Simulation summary

Q: What does r²SCAN give for YWN3 (Cmcm, #63)?
A: The frequency of the highest polar LO mode is 981 1/cm.